Computed values

At the DFT-r2SCAN level, Hf3P4 (space group I-43d) shows an average volume per atom of 17 Å^3/atom. At the r²SCAN + SOC level, electron transport in AlCaSiN₃ (space group P2₁) shows a 900 K Seebeck coefficient when doped to 1e+18 carriers per cubic centimeter of -666 uV/K, a 900 K Seebeck coefficient when doped to 1e+19 carriers per cubic centimeter of -468 uV/K, a 900 K Seebeck coefficient when doped to 1e+20 carriers per cubic centimeter of -274 uV/K and a 900 K Seebeck coefficient when doped to 1e+21 carriers per cubic centimeter of -114 uV/K. According to r²SCAN+rVV10, TiRu(100) [Pm3̄m] on top of SrSi₆N₈(100) [Imm2] (remark: this method failed a lab check: work of separation) has a work of separation per unit area of 3.44 J m⁻². According to DFT-r2SCAN, Zn₂PtIr (space group P4/mmm) has an interband contribution to ε2 at 3 eV of 9.7 and an interband contribution to ε2 at 5 eV of 6.2. At the r²SCAN+rVV10 level, a disordered solid solution of Sn₀.₅La₀.₅Te (space group Fm3̄m) (remark: The cell didn't keep the structure that is given, since its atoms moved up to 2.1 Å from their sites and it was strained by 4%, so its values are those of a distorted form) shows a formation energy per atom of -1.0 eV/atom. According to r²SCAN+U, sigma-Ni₂P₂O₇ has a F_vib including zero-point energy at 50 K of 92 meV/atom, a F_vib including zero-point energy at 100 K of 91 meV/atom, a F_vib including zero-point energy at 200 K of 84 meV/atom, a F_vib including zero-point energy at 298 K of 71 meV/atom, a F_vib including zero-point energy at 600 K of -1 meV/atom and a F_vib including zero-point energy at 1000 K of -147 meV/atom. At the OFR2 level, Gd2CuO4 (space group I4/mmm) (-2.4% uniaxial strain along [100]) shows a magnetic moment per atom of 2.0 μ_B/atom. At the r²SCAN+rVV10 level, ZrAg₂Cs₂Te₄ (space group C222) shows a Pugh's ductility index (B/G) of 1.77, a vl of 2.68 km s⁻¹, a shear-wave speed cs of 1.52 km s⁻¹, a Debye sound velocity vD of 1.69 km s⁻¹, a Debye temperature of 152 K and a minimum lattice thermal conductivity of 0.29 W/m·K. According to DFT-HSE06, Ga₃In₂P₃S₃ (space group Pmm2) has an ω_max(Γ) in HSE06 without LO-TO splitting of 393 cm⁻¹, a band strength A of the most intense infrared absorption with the HSE06 hybrid functional of 653 km/mol per formula unit, a HSE06 total integrated infrared absorption intensity per unit volume of 14.35 km/mol per Å³ and a HSE06 intensity of the strongest IR band as a share of the total IR intensity of 18 %. According to r²SCAN+rVV10, C7H13N3O3 (space group P21) has a pressure derivative of the band gap of -56.5 meV/GPa, a calculated volumetric deformation potential of the energy gap of 0.80 eV, a calculated direct band gap deformation potential ∂Eg,dir/∂ln V of 0.66 eV and a B of 14.2 GPa. At the DFT-PBEsol level, a neutral Pd-on-Sn antisite in CaPd2Sn (space group Pmmn) (32-atom cell, from the pure elements) shows a formation energy of 1.4 eV. According to HISS, the (11-20) surface of GaAl3P2As2 (space group P3m1) (7.9 Å film) (remark: doubtful: it includes the strain energy of another functional's geometry) has a γ_surf of 0.8 J m⁻². At the DFT-r2SCAN level, the (100) facet of CsN₃O₄ (space group Pca2₁) (O termination above Cs and N) shows a direction-averaged surface stress (tensile positive) of 0.0 N/m. According to DFT-r2SCAN, AlCa₃Na₃P₄ (space group P6₃mc) (remark: signs depend on the cell's orientation) has a piezoelectric strain constant d15 of 3.7 pC/N, a piezoelectric strain constant d31 of 3.5 pC/N and a piezoelectric strain constant d33 of -6.4 pC/N. At the r²SCAN+rVV10 level, ordered Sr₀.₆₂₅Ca₀.₃₇₅Te (space group R3̄m) shows an rms displacement of Sr along c at 298 K of 0.108 Å, a Sr RMS displacement ⊥ c at 298 K of 0.107 Å, an rms displacement of Ca along c at 298 K of 0.112 Å, a Ca RMS displacement ⊥ c at 298 K of 0.113 Å, an rms displacement of Te along c at 298 K of 0.103 Å and a Te RMS displacement ⊥ c at 298 K of 0.103 Å. According to DFT-r2SCAN, the IrNi/amorphous Al₂O₃ interface (remark: a learned potential made the glass) has a Φm of the separated electrode of 4.72 eV and a work of separation W_sep without relaxation of 1.60 J m⁻².